{"formula": "MnCrWO6", "sg": "P-1", "xc": "r2SCAN+U shifted to the HSE06 gap", "refractive index in the long-wavelength limit": 2.46, "electronic dielectric constant": 6.06, "real part of the complex refractive index at 589 nm": 2.73, "birefringence Δn at long wavelengths": 0.262, "birefringence at a wavelength of 589 nm": 0.489, "optical absorption edge at 1 μm⁻¹ (direct transitions only) [eV]": 2.38}
{"formula": "RbCoSbF6", "sg": "P3", "xc": "r2SCAN+U shifted to the HSE06 gap", "refractive index in the long-wavelength limit": 1.56, "electronic dielectric constant": 2.43, "real part of the complex refractive index at 589 nm": 1.58, "birefringence Δn at long wavelengths": 0.069, "birefringence at a wavelength of 589 nm": 0.076, "Abbe no.": 42}